Simulation summary

Crystal	Symmetry	Functional	Result
In₂₆GaP₂₇	F4̄3m	r2SCAN+rVV10	unit cell volume (216 atoms) 5458 Å³
BaSn₃	P6₃/mmc	r²SCAN	unit cell volume (Z = 2) 258.5 Å³; volume per atom 32.31 Å³
NiFe	R3̄m	SevenNet-l3i5 (machine-learned potential)	unit cell volume (hexagonal axes, Z = 6) 127.3 Å³
Cs₂CuSb	P4₂/m	r²SCAN	cell volume V 661.4 Å³; number of formula units Z 4
Ag₂AsOF₅	Imm2	SOGGA	unit cell volume (18 atoms) 306.4 Å³; volume per atom 17.02 Å³
RuFeP₄	P2/m	PBEsol	cell volume V (Z = 1) 79.92 Å³; volume per atom 13.32 Å³
ScLuO₃	R3̄c	PBE	unit-cell volume (hexagonal axes, 30 atoms) 410.4 Å³
MoO₃·H₂O	P2₁	r2SCAN+rVV10	cell volume (Z = 2) 139.4 Å³; volume per atom 9.960 Å³
Nb₃SnS₅Se₃	P3m1	rev-vdW-DF2	cell volume 253.1 Å³; number of atoms in the cell 12
LiBaIr	P63/mmc	PBE	conventional cell volume 142.8 Å³; number of formula units Z 2; volume per atom 23.80 Å³
ZrSiO₄	Pmmm	r²SCAN	unit cell volume (Z = 2) 126.7 Å³; volume per atom 10.56 Å³
SiGe₇	P4̄3m	PET-OMAD-S (machine-learned potential)	unit cell volume 179.0 Å³; number of formula units Z 1; volume per atom 22.37 Å³
SrHfP₂O₈	P3̄m1	TM	volume of the unit cell (12 atoms) 165.1 Å³
Y3FeB7	Cmcm	PBE	cell volume 498.1 Å³; number of formula units Z 4
Cd₃Ga₃Bi₃SeS₂	Cm	SevenNet-0 (machine-learned potential)	conventional cell volume (Z = 2) 737.2 Å³
Na2LiPSe4	I-4	HSE06	cell volume 399.3 Å³; number of atoms in the cell 16